First-principles data

We ran r2SCAN meta-GGA on orthorhombic CuPtZrHf (No. 38) and found that its electric field gradient Vzz at Zr is -4.06 ×10²¹ V/m² and its asymmetry parameter of the electric field gradient at Zr is 0.50.
When the (001) surface plane of triclinic Sb₂S₃ (antimony trisulfide) (No. 2) (outermost layer S, subsurface S and Sb, from the bulk band edges) is calculated with r2SCAN+rVV10, the valence band maximum below the vacuum level is 5.60 eV.